## LiSbSe2 (space group R-3m)
DFT (LDA) results
unit cell volume (hexagonal axes, Z = 3): 260.3 Å³

## Ta2PtSn3 (space group I4/mmm, #139)
DFT-r2SCAN results
cell volume: 491.5 Å³
number of atoms in the cell: 24

## Au6In2Ag (space group C2/m, #12)
DFT-PBEsol results
unit cell volume: 323.9 Å³
number of formula units Z: 2

## CdZn (space group Pm-3m)
PET-OMat-S (machine-learned potential) results
volume of the conventional unit cell: 39.72 Å³
number of formula units Z: 1

## pseudobrookite Ga2TiO5
DFT-PBEsol results
cell volume (Z = 4): 356.5 Å³

## La5Ag4Zn (space group P4/mmm, #123)
MACE-MPA-0 (machine-learned potential) results
unit-cell volume (10 atoms): 278.5 Å³

## wurtzite-derived ZnSiN2
CHGNet 0.3.0 (machine-learned potential) results
unit cell volume: 169.0 Å³
number of atoms in the cell: 16
volume per atom: 10.56 Å³

## Nb4Ag3 (space group P6/mmm)
PET-OMat-S (machine-learned potential) results
volume of the conventional unit cell (Z = 1): 126.4 Å³

## Cu2SiO3(SeO3) (space group P21/c, #14)
r2SCAN+rVV10 results
unit-cell volume: 483.6 Å³
number of formula units Z: 4

## Fe4Co3 (space group R-3m, #166)
DFT-r2SCAN results
cell volume V (hexagonal axes): 239.6 Å³
number of atoms in the cell: 21

## Ag7Pb3 (space group C2/m, #12)
EAM (force field) results
unit-cell volume: 419.0 Å³
number of atoms in the cell: 20

## AgLiS (space group Cmcm, #63)
PET-OMat-S (machine-learned potential) results
remark: doubtful: it relaxed to a cell whose proportions differ from the given one's by over 8%
volume of the unit cell: 242.3 Å³
number of atoms in the cell: 12
volume per atom: 20.19 Å³

## Na2ZrO3 (space group Cmmm, #65)
DFT-HSE06 results
volume of the conventional unit cell (12 atoms): 154.8 Å³

## HfTa (space group Pm-3m)
DFT-r2SCAN results
unit cell volume: 39.94 Å³
number of atoms in the cell: 2

## BiSeBr (space group Pnma)
r2SCAN+rVV10 results
cell volume V (12 atoms): 357.4 Å³

## HfSi5N8 (space group C2/m)
DFT-r2SCAN results
unit cell volume: 622.2 Å³
number of formula units Z: 4